Computed values

When HfHTeBr (R3m, No. 160) is calculated with r²SCAN+rVV10, the monolayer strain on release from the crystal is 0.0 %, the interlayer d-spacing of the bulk is 7.22 angstrom and the minimum interlayer atom–atom distance is 4.00 angstrom.